First-principles data

TmTi2Ga4 (space group I4/mmm) | r2SCAN | elastic stiffness C11: 198 GPa | elastic stiffness C12: 85.2 GPa | elastic stiffness C13: 52.9 GPa | elastic stiffness C33: 174 GPa | elastic stiffness C44: 52.5 GPa | elastic stiffness C66: 103 GPa